Computed values

According to PBEsol+DMFT, Mn₁₃Co₂ in C2/m (at 7.5 gigapascals) has an electronic heat capacity coefficient γ of 91.35 mJ/(mol K²).

At the r²SCAN level, ScZrGaAl in P2/m shows an energy above hull of 108 meV/atom, a cohesive energy of 4.56 eV/atom, a states at Fermi level of 0.56 per eV per atom, an unenhanced Sommerfeld coefficient of 5.28 mJ/(mol K²) and a density of 5.11 g/cm³.

According to r²SCAN, Pt₂GaSb in P6̄m2 has an energy above hull of 42 meV/atom, a cohesive energy of 4.74 eV/atom, a states at Fermi level of 0.36 per eV per atom, an unenhanced Sommerfeld coefficient of 3.36 mJ/(mol K²), a density of 12.8 g/cm³ and a formation energy with spin-orbit coupling of -0.518 eV/atom.

According to r²SCAN, Y₆CoAu₂ in P2₁/c has an energy above hull of 78 meV/atom, a cohesive energy of 4.45 eV/atom, a states at Fermi level of 0.97 per eV per atom, an unenhanced Sommerfeld coefficient of 20.52 mJ/(mol K²), a density of 6.74 g/cm³ and a formation energy with spin-orbit coupling of -0.443 eV/atom.

At the PET-OMAD-S (machine-learned potential) level, RuIn₂ in Fddd shows a lowest optical phonon at the zone centre (negative if imaginary) of 41.07 cm⁻¹, a mean linear thermal expansion coefficient at 300 K of 12.65 10⁻⁶/K, a mean Grüneisen parameter at 300 K of 2.184, a heat capacity at constant pressure at 300 K of 73.80 J/(mol K) and an entropy at 298.15 K of 113.67 J/(mol K).

According to r²SCAN, LaZnIn₃ in I4̄m2 has an energy above hull of 102 meV/atom, a cohesive energy of 2.92 eV/atom, a states at Fermi level of 0.28 per eV per atom, an unenhanced Sommerfeld coefficient of 3.30 mJ/(mol K²) and a density of 7.16 g/cm³.

At the r²SCAN level, Mg₂Pt₂Al in C2/c shows an energy above hull of 50 meV/atom, a cohesive energy of 4.55 eV/atom, a states at Fermi level of 0.23 per eV per atom, an unenhanced Sommerfeld coefficient of 2.70 mJ/(mol K²), a density of 8.78 g/cm³ and a formation energy with spin-orbit coupling of -0.857 eV/atom.

At the r²SCAN+rVV10 level, amorphous In57Mg30Al13 oxide (remark: a learned potential made the glass) shows a vibrational entropy at 300 K of 2.37 k_B per atom and a zero-point energy of 67.1 meV/atom.

At the r²SCAN level, V₂Ga in I4/mmm shows a lowest optical phonon at the zone centre (negative if imaginary) of 214.0 cm⁻¹, a mean linear thermal expansion coefficient at 300 K of 7.929 10⁻⁶/K, a mean Grüneisen parameter at 300 K of 1.445, a heat capacity at constant pressure at 300 K of 70.53 J/(mol K) and an entropy at 298.15 K of 80.61 J/(mol K).

At the r²SCAN level, TiWMn₂ in P4/mmm shows a cohesive energy of 4.84 eV/atom, a states at Fermi level of 0.23 per eV per atom, an unenhanced Sommerfeld coefficient of 2.20 mJ/(mol K²), a density of 10.88 g/cm³ and a formation energy with spin-orbit coupling of -0.059 eV/atom.

At the r²SCAN level, EuAuIn₄ in Cmcm shows an energy above hull of 0.0 meV/atom, a cohesive energy of 3.02 eV/atom, a states at Fermi level of 0.33 per eV per atom, an unenhanced Sommerfeld coefficient of 4.68 mJ/(mol K²), a density of 8.98 g/cm³ and a formation energy with spin-orbit coupling of -0.495 eV/atom.

At the r²SCAN level, Mg₆AgAu₅ in Cmmm shows an energy above hull of 1 meV/atom, a cohesive energy of 3.07 eV/atom, a states at Fermi level of 0.26 per eV per atom, an unenhanced Sommerfeld coefficient of 7.4 mJ/(mol K²), a density of 9.76 g/cm³ and a formation energy with spin-orbit coupling of -0.559 eV/atom.

At the r²SCAN level, Mn₄Zn₉ in I4̄3m shows an energy above hull of 62 meV/atom, a cohesive energy of 2.05 eV/atom, a states at Fermi level of 0.38 per eV per atom, an unenhanced Sommerfeld coefficient of 11.8 mJ/(mol K²) and a density of 7.21 g/cm³.

At the GGA-PBEsol level, HfZrN₂O in I4mm shows a lowest optical phonon at the zone centre (negative if imaginary) of 166.7 cm⁻¹, a mean linear thermal expansion coefficient at 300 K of 0.496 10⁻⁶/K, a mean Grüneisen parameter at 300 K of 0.134, a heat capacity at constant pressure at 300 K of 93.30 J/(mol K) and an entropy at 298.15 K of 99.55 J/(mol K).

According to r²SCAN, Ni₆GaSn in P6̄m2 has an energy above hull of 30 meV/atom, a cohesive energy of 4.43 eV/atom, a states at Fermi level of 0.59 per eV per atom, an unenhanced Sommerfeld coefficient of 11.04 mJ/(mol K²), a density of 9.47 g/cm³ and a formation energy with spin-orbit coupling of -0.176 eV/atom.

At the PET-OMAD-S (machine-learned potential) level, GaAl₂N₃ in Immm shows a lowest optical phonon at the zone centre (negative if imaginary) of 193.5 cm⁻¹, a mean linear thermal expansion coefficient at 300 K of 8.759 10⁻⁶/K, a mean Grüneisen parameter at 300 K of 1.956, a heat capacity at constant pressure at 300 K of 107.70 J/(mol K) and an entropy at 298.15 K of 81.72 J/(mol K).